Calculated properties

1. ZnPd3Sr3 (C2/m): r2SCAN mean atomic volume 25 Å3/atom
2. LiScS2 (I41/amd): PBEsol mean atomic volume 17 Å3/atom